{"compound": "Hf3Zr3AlSn", "space_group": "R-3", "method": "SevenNet-l3i5 (machine-learned potential)", "unit-cell volume (hexagonal axes) [Å³]": 1020, "number of atoms in the cell": 48}
{"compound": "Ca₃S₂Se", "space_group": "Immm", "method": "PBEsol", "unit-cell volume [Å³]": 280.6, "number of atoms in the cell": 12, "volume per atom [Å³]": 23.38}
{"compound": "LaY₂O₄I", "space_group": "P4/mmm", "method": "MS2", "unit-cell volume [Å³]": 151.5, "number of formula units Z": 1}
{"compound": "tetragonal WSi2", "space_group": "I4/mmm", "method": "rev-vdW-DF2", "unit-cell volume [Å³]": 82.19, "number of formula units Z": 2, "volume per atom [Å³]": 13.70}
{"compound": "Fe₃NiP₂", "space_group": "Pmn2₁", "method": "PET-OMat-S (machine-learned potential)", "unit-cell volume [Å³]": 132.5, "number of formula units Z": 2, "volume per atom [Å³]": 11.04}
{"compound": "Al2TeS4", "space_group": "I4/m", "method": "r2SCAN", "unit-cell volume (Z = 2) [Å³]": 335.2}
{"compound": "SmScGe", "space_group": "I4/mmm", "method": "PBEsol", "unit-cell volume [Å³]": 288.5, "number of atoms in the cell": 12, "volume per atom [Å³]": 24.04}
{"compound": "BSe (boron monoselenide)", "space_group": "R3̄m", "method": "optB88-vdW", "unit-cell volume (hexagonal axes) [Å³]": 199.3, "number of formula units Z": 6}
{"compound": "Al₂Se₃ (dialuminum triselenide)", "space_group": "Pna2₁", "method": "r2SCAN", "unit-cell volume (40 atoms) [Å³]": 881.1}
{"compound": "Y₄CoTe₃", "space_group": "Cmmm", "method": "PBEsol", "unit-cell volume [Å³]": 427.8, "number of atoms in the cell": 16}
{"compound": "Ge₄Sn₂STe₅", "space_group": "P3m1", "method": "TPSSh", "unit-cell volume [Å³]": 326.0, "number of atoms in the cell": 12, "volume per atom [Å³]": 27.17}
{"compound": "Ti3GaN", "space_group": "Pm-3m", "method": "LAK", "unit-cell volume (5 atoms) [Å³]": 70.96}
{"compound": "CePrF₆", "space_group": "P321", "method": "r2SCAN", "unit-cell volume [Å³]": 318.0, "number of atoms in the cell": 24}
{"compound": "GaAlAs₂", "space_group": "P3m1", "method": "PET-OMat-S (machine-learned potential)", "unit-cell volume [Å³]": 94.70, "number of formula units Z": 1}
{"compound": "Ba2HfZrO6", "space_group": "P4/mmm", "method": "SCAN", "unit-cell volume [Å³]": 145.7, "number of formula units Z": 1}
{"compound": "Na₂CaMoF₈", "space_group": "Pmmm", "method": "r2SCAN+U", "unit-cell volume (Z = 1) [Å³]": 148.8, "volume per atom [Å³]": 12.40}